Simulation summary

crystal & symmetry & system & theory & remark & result \\
\hline
CdIn16Ge7Te32 & I-4 & (101) surface & DFT-PBEsol & - & surface energy 0.21 J/m² \\
amorphous Hf$_{0.62}$Sc$_{0.38}$O$_{1.81}$ & - & - & r2SCAN+rVV10 & a learned potential made the glass & mean Born charge (Hf) 4.94 e; mean Born charge (O) -2.50 e; mean Born charge (Sc) 3.81 e \\
1T-tin disulfide & - & S$_{\mathrm{i}}$ defect, at the defect's most favorable μ limit & r2SCAN+rVV10 with HSE06 band edges & - & formation energy with Fermi level at valence band top (charge +4) -1.27 eV; formation energy with Fermi level at valence band top (charge +3) -0.96 eV; formation energy with Fermi level at valence band top (charge +2) -0.50 eV; formation energy with Fermi level at valence band top (charge +1) 0.43 eV; formation energy with Fermi level at valence band top (charge 0) 1.38 eV \\
hexagonal Ti4AuInN2 & P-6m2, #187 & - & DFT-r2SCAN & - & electron phonon coupling lambda 0.38; three lowest branches share of lambda 22 %; superconducting temperature 0.27 K; superconducting temperature anisotropic 0.32 K; superconducting temperature by McMillan's formula 0.34 K; superconducting temperature by Allen and Dynes formula 0.35 K \\
NbCuZn & #107 & - & DFT-r2SCAN & - & field gradient Vzz (Nb) 4.13 ×10²¹ V/m²; field gradient's asymmetry (Nb) 0.00; quadrupole coupling size (Nb) 31.9 MHz; highest NQR line (Nb) 5.32 MHz; field gradient Vzz (Cu) -1.40 ×10²¹ V/m²; field gradient's asymmetry (Cu) 0.00 \\
Ba$_5$Ag & #123 & - & DFT-r2SCAN & - & log moment slope with log volume 0.02; hydrostatic bulk modulus 11.0 GPa \\
LuNi$_2$Be$_3$ & #191 & - & DFT-r2SCAN & - & interband ε2 (3 eV) 11; interband ε2 (5 eV) 6.0 \\
Bi$_2$MnS$_4$ & #227 & temperature: 300 K & r2SCAN+rVV10 & - & frequency below which heat is carried in 100 nm grains (50%) 42 cm-1; frequency below which heat is carried in 100 nm grains (90%) 89 cm-1 \\
LiHS (lithium hydrosulfide) & #40 & constrained to the LiHSe lattice & DFT-HSE06 & - & lowest optical phonon at the zone centre (negative if imaginary) 119.5 cm⁻¹ \\
Ba$_8$Sb$_3$PI$_4$ & #166 & 121Sb Mössbauer spectroscopy & r2SCAN+rVV10 & - & isomer shift against InSb (Sb) 1.16 mm/s; quadrupole coupling (Sb) -2.05 mm/s; field gradient Vzz (Sb) 4.67 ×10²¹ V/m²; field gradient's asymmetry (Sb) 0.46 \\
Ca8Zn3CoSi8O28 & P-4 & - & r2SCAN+U & - & gap slope with pressure 4.0 meV/GPa; calculated gap slope with log volume -0.40 eV; log moment slope with log volume 0.00; hydrostatic bulk modulus 99.0 GPa \\
Ta$_2$BP & #194 & - & DFT-r2SCAN & - & formation energy -0.93 eV per atom \\
Mg$_8$Hg$_8$Zn$_{16}$OS$_{31}$ & #8 & (111) slab & DFT-r2SCAN & - & surface energy 0.48 J/m² \\
Be$_2$SnSiAs$_4$ & #82 & (110) in-plane biaxial strain of +0.8% & DFT-r2SCAN & without LO-TO splitting & highest zone-center phonon frequency 535 cm⁻¹ \\
Ruddlesden-Popper barium orthostannate & #139 & (001) in-plane biaxial strain of -1.6% & DFT-r2SCAN & - & energy relative to the unstrained cell 5.647 meV/atom; mean in-plane stress, positive in tension -3.560 GPa \\
Cu$_5$Sn$_2$S$_7$ & #5 & (112) slab, outermost layer 5 S, subsurface 2 S and, on the other side, outermost layer Cu$_5$Sn, subsurface Sn & DFT-r2SCAN & - & mean surface energy 0.46 J/m²; mean tensile surface stress averaged over directions 0.5 N/m \\